Ac4IrBr5 (Immm) by r²SCAN+rVV10 → energy above the convex hull 55 meV per atom, crystal binding energy relative to isolated atoms 4.79 eV per atom, electronic DOS g(EF) 0.39 per eV per atom, bare Sommerfeld coefficient 9.1 mJ/(mol K²), ρ 7.18 g/cm³, ΔEf with SOC -1.741 eV per atom
Ag2SbTeSe4 (C2/c) by r2SCAN → energy above the convex hull 62 meV per atom, crystal binding energy relative to isolated atoms 2.68 eV per atom, electronic DOS g(EF) 0.36 per eV per atom, bare Sommerfeld coefficient 6.80 mJ/(mol K²), ρ 6.68 g/cm³, ΔEf with SOC -0.088 eV per atom
CsCl-type silver fluoride (AgF) by r2SCAN → energy above the convex hull 0.0 meV per atom, crystal binding energy relative to isolated atoms 3.02 eV per atom, electronic DOS g(EF) 0.018 per eV per atom, bare Sommerfeld coefficient 0.08 mJ/(mol K²), ρ 7.99 g/cm³; vs measured: AgF (Fm-3m): cohesive energy = 571 kJ/mol (heats of formation), density = 7.076 g/cm³ (293 K)
ordered Zn2Ga0.5Al2.5 (C2/m, No. 12) by r2SCAN → energy above the convex hull 129 meV per atom, crystal binding energy relative to isolated atoms 2.54 eV per atom, electronic DOS g(EF) 0.37 per eV per atom, bare Sommerfeld coefficient 4.40 mJ/(mol K²), ρ 4.85 g/cm³